Simulation summary

crystal & symmetry & functional & result \\
\hline
CaO$_6$Sr$_2$U & #14 & r2SCAN & quadrupole coupling size (Ca) 0.741 MHz; highest NQR line (Ca) 0.146 MHz; field gradient Vzz (U) 11.1 ×10²¹ V/m²; field gradient's asymmetry (U) 0.49 \\
IrLa$_2$PtZn$_4$ & #38 & r2SCAN & shear modulus 23.6 GPa; Young's modulus 64.3 GPa; Poisson ratio 0.36; density 9.61 g/cm³; hydrostatic bulk modulus 68.0 GPa; universal anisotropy index 6.9 \\